Calculated properties

[r2SCAN meta-GGA] HfNi₅B₂ (space group Immm): Drude plasma frequency = 4.12 eV, rms Fermi velocity ⟨v_F²⟩^(1/2) = 4.20 ×10⁵ m/s, interconnect figure of merit ρλ = 12.8 ×10⁻¹⁶ Ω m², minimum plasma energy ħω_p = 3.10 eV, highest plasma frequency ωp in any direction = 4.93 eV, figure of merit ρλ along the optimal transport axis = 9.30 ×10⁻¹⁶ Ω m²
[r2SCAN meta-GGA] DyCoSi₂ (space group Cmcm): elastic constant C11 = 203 GPa, elastic constant C12 = 91.6 GPa, elastic constant C13 = 70.2 GPa, elastic constant C22 = 233 GPa, elastic constant C23 = 115 GPa, elastic constant C33 = 238 GPa